| Formula | Space group | System | Theory | Result | measured |
|---|---|---|---|---|---|
| AlMo2Ti3 | P4/mmm | - | DFT (PBEsol) | elastic stiffness constant C33 223.0 GPa; elastic stiffness constant C44 21.58 GPa; isotropic Poisson ratio (VRH) 0.379; polycrystalline longitudinal sound velocity 5.693 km/s; transverse sound velocity vt of the polycrystalline aggregate 2.514 km/s; θD from the mean sound velocity 338.1 K | - |
| K2Zn(CN)4 | Fd-3m | - | vdW-DF3-opt2 | elastic stiffness constant C33 27.0 GPa; elastic stiffness constant C44 2.9 GPa; elastic stiffness constant C66 2.9 GPa | - |
| Bi4Ge3O12 | I-43d | - | r2SCAN+rVV10 | elastic stiffness constant C33 131 GPa; elastic stiffness constant C44 45.0 GPa; elastic stiffness constant C66 45.0 GPa | C44 43.6 GPa (single crystal, 298 K) |
| AgSr2LiP2 | P-6m2 | fixed LiBa2AgP2 cell | AM05 | elastic stiffness constant C33 56.50 GPa; elastic stiffness constant C44 21.74 GPa; isotropic Poisson ratio (VRH) 0.173; polycrystalline longitudinal sound velocity 4.192 km/s; transverse sound velocity vt of the polycrystalline aggregate 2.636 km/s; θD from the mean sound velocity 295.4 K | - |
| KScF4 | P4/mmm | - | DFT (PBEsol) | elastic stiffness constant C33 135.7 GPa; elastic stiffness constant C44 21.14 GPa; isotropic Poisson ratio (VRH) 0.293; polycrystalline longitudinal sound velocity 6.271 km/s; transverse sound velocity vt of the polycrystalline aggregate 3.392 km/s; θD from the mean sound velocity 475.4 K | - |
| Ag4PtPd4 | I4/mmm | - | DFT (PBEsol) | elastic stiffness constant C33 212.0 GPa; elastic stiffness constant C44 86.52 GPa; Γ-point frequency of the computational cell's topmost phonon branch 186.1 1/cm; mixing enthalpy with respect to I4/mmm Pd5Ag4 and I4/mmm Pt5Ag4 -8.202 meV/atom; isotropic Poisson ratio (VRH) 0.351; polycrystalline longitudinal sound velocity 4.412 km/s | - |
| Ni3Ti4 | P6/mmm | - | DFT (r2SCAN) | elastic stiffness constant C33 268.0 GPa; elastic stiffness constant C44 58.36 GPa; isotropic Poisson ratio (VRH) 0.285; polycrystalline longitudinal sound velocity 6.555 km/s; transverse sound velocity vt of the polycrystalline aggregate 3.591 km/s; θD from the mean sound velocity 499.9 K | - |
| Be2C | Fm-3m | - | AM05 | elastic stiffness constant C33 577 GPa; elastic stiffness constant C44 212 GPa; elastic stiffness constant C66 212 GPa | - |
| CSi9 | R3m | - | DFT (PBEsol) | elastic stiffness constant C33 230.0 GPa; elastic stiffness constant C44 56.61 GPa; isotropic Poisson ratio (VRH) 0.255; Vickers hardness (empirical model) 8.787 GPa; polycrystalline longitudinal sound velocity 8.522 km/s; transverse sound velocity vt of the polycrystalline aggregate 4.890 km/s | - |
| rock-salt tin telluride | - | - | DFT (PBE) | elastic stiffness constant C33 115 GPa; elastic stiffness constant C44 16.8 GPa; elastic stiffness constant C66 16.8 GPa | C44 11.72 GPa (298 K) |
| CrLiGe2O6 | P2_1/c | - | vdW-DF-cx | elastic stiffness constant C33 171 GPa; elastic stiffness constant C44 56.4 GPa; elastic stiffness constant C66 63.5 GPa | - |
| BaB6 | Pm-3m | - | r2SCANh | elastic stiffness constant C33 403 GPa; elastic stiffness constant C44 117 GPa; elastic stiffness constant C66 117 GPa | - |
| ZrHf2C2N | I4mm | - | DFT (PBEsol) | elastic stiffness constant C33 556.4 GPa; elastic stiffness constant C44 179.6 GPa; ħω_p (directional average) 5.483 eV; Drude ħω_p (ab-plane component) 5.541 eV; Drude plasma energy ħω_p along the c axis 5.365 eV; orientation-averaged ρλ product 13.56 10⁻¹⁶ Ω m² | - |
| samarium aluminate perovskite | - | - | rev-vdW-DF2 | elastic stiffness constant C33 380 GPa; elastic stiffness constant C44 141 GPa; elastic stiffness constant C66 143 GPa | - |
| calcium hydroxide (Ca(OH)2) | P-3m1 | - | vdW-DF-cx | elastic stiffness constant C33 46.5 GPa; elastic stiffness constant C44 12.8 GPa; elastic stiffness constant C66 36.4 GPa | C33 33.6 GPa (portlandite, single crystal, Brillouin spectroscopy), C44 12 GPa (portlandite, single crystal, Brillouin spectroscopy), C66 35 GPa (portlandite, single crystal, Brillouin spectroscopy) |
| SnGaAu2Sr | I-4m2 | - | DFT (PBEsol) | elastic stiffness constant C33 102.7 GPa; elastic stiffness constant C44 25.72 GPa; ħω_p (directional average) 5.799 eV; Drude ħω_p (ab-plane component) 6.272 eV; Drude plasma energy ħω_p along the c axis 4.711 eV; orientation-averaged ρλ product 12.58 10⁻¹⁶ Ω m² | - |